Calculated properties

With r2SCAN with HSE06 band edges, we obtain for Tm on the La site in high-temperature LaBO3 (remark: further charges may be stable; 4f levels left out) a charge-state transition level (1+/0) referenced to the VBM of 0.86 eV, a charge-state transition level (1+/0) under the CBM of 5.40 eV, a charge-state transition level (0/2-) referenced to the VBM of 5.58 eV and a charge-state transition level (0/2-) under the CBM of 0.68 eV.
Calculations on monoclinic PSe3Cl in P2_1 with r2SCAN+rVV10 yield an energy above the convex hull of 29 meV atom⁻¹, a cohesive energy of the solid of 2.82 eV per atom and a mass per unit volume of 3.43 g/cm3.